First-principles data

With r2SCAN shifted to the HSE06 gap, we obtain for KAgF4 (potassium tetrafluoroargentate(III)) (I4/mcm, tetragonal) a refractive index at 589 nm (across c) of 1.60 and a refractive index at 589 nm (along c) of 1.74. Calculations on Gd2Cu2O2SeS (P4mm, tetragonal) with r2SCAN shifted to the HSE06 gap yield a refractive index at 589 nm (across c) of 2.80 and a refractive index at 589 nm (along c) of 2.66.